DFT results

With r2SCAN, we obtain for Sr2Ru2O7 (space group Fd-3m) a magnetic moment per formula unit of 0.17 μB.
With HSE06, we obtain for Co2PdNi (space group P-6m2) (remark: another spin order may be lower) a magnetic moment per formula unit of 4.97 μB.
With r2SCAN+U, we obtain for Mn3O2F2 (space group P-4m2) a magnetic moment per formula unit of 0.00 μB.
With r2SCAN+rVV10, we obtain for Hg2InF8 (space group C2/m) a magnetic moment per formula unit of 1.00 μB.
Calculations on LiTl3SiS4 (space group R3m) with PBE yield a magnetic moment per formula unit of 0.00 μB.
Calculations on MnAt2 (space group C2/m) with r2SCAN+rVV10 yield a magnetic moment per formula unit of 0.00 μB.
With r2SCAN, we obtain for Ni3Pd4Ag (space group P4/mmm) (remark: the magnetic order is undecided) a magnetic moment per formula unit of 3.82 μB.
With TM, we obtain for Li5RuO4 (space group C2/m) (remark: other calculations of this phase find no net moment) a magnetic moment per formula unit of 3.0 μB.
Calculations on Sc6Pd7Ga16 (space group Fm-3m) with r2SCAN yield a magnetic moment per formula unit of 0.00 μB.
Calculations on IrIn3 (space group Pnma) with r2SCAN yield a magnetic moment per formula unit of 0.00 μB.
With r2SCAN, we obtain for Li2ZrBr4Cl2 (space group C2/c) a magnetic moment per formula unit of 0.00 μB.
Calculations on ErCu2In (space group Fm-3m) with PBEsol+U+SOC (remark: other calculations of this phase find no net moment) yield a magnetic moment per formula unit of 2.90 μB.
With r2SCAN, we obtain for Cs2RbGdF6 (space group Fm-3m) a magnetic moment per formula unit of 7.0 μB.
Calculations on ZrBe2 (space group Fd-3m) with r2SCAN yield a magnetic moment per formula unit of 1.05 μB.
With r2SCAN+U, we obtain for NaFeO2 (space group Pna21) a magnetic moment per formula unit of 0.00 μB.
With r2SCAN, we obtain for Mn2FePt (space group Immm) a magnetic moment per formula unit of 0.00 μB.
With r2SCAN+U, we obtain for Tl2Pu2Cl7 (space group Cmmm) a magnetic moment per formula unit of 11.0 μB.
With r2SCAN, we obtain for La3FeWO6S3 (space group P63/m) a magnetic moment per formula unit of 0.00 μB.
With r2SCAN, we obtain for FeAu7 (space group Im-3m) (remark: another spin order may be lower) a magnetic moment per formula unit of 3.39 μB.
With PBEsol, we obtain for HfMnPt2 (space group I4/mmm) (remark: other calculations of this phase find no net moment) a magnetic moment per formula unit of 3.5 μB.
Calculations on InPbCrF6 (space group P3) with LDA (remark: another spin order may be lower) yield a magnetic moment per formula unit of 3.00 μB.
With r2SCAN, we obtain for Nb2CoB2 (space group P4/mbm) a magnetic moment per formula unit of 2.0 μB.
Calculations on Bi4Th3O8S4 (space group I4/mmm) with r2SCAN+rVV10 yield a magnetic moment per formula unit of 0.00 μB.
With r2SCAN, we obtain for chalcopyrite LiInTe2 a magnetic moment per formula unit of 0.00 μB.
With r2SCAN, we obtain for zircon-type EuPO4 (remark: the magnetic order is undecided) a magnetic moment per formula unit of 6.0 μB.
With HSE06, we obtain for CaIn2O4 (space group P-6) a magnetic moment per formula unit of 0.00 μB.
With r2SCAN, we obtain for ThMgNi4 (space group F-43m) a magnetic moment per formula unit of 0.00 μB.
Calculations on CsCeO2 (space group P4/mmm) with LDA yield a magnetic moment per formula unit of 0.24 μB.
With r2SCAN, we obtain for Ba2Ti3O8 (space group C2/m) a magnetic moment per formula unit of 0.00 μB.
With HSEsol, we obtain for Na3Tm5Ag2Te10 (space group C2/m) (remark: 4f moments left out) a magnetic moment per formula unit of 0.00 μB.
With r2SCAN, we obtain for AgCo4Ni3 (space group P3m1) (remark: another spin order may be lower) a magnetic moment per formula unit of 9.31 μB.
Calculations on Cs2CaTe2 (space group Ibam) with HSEsol yield a magnetic moment per formula unit of 0.00 μB.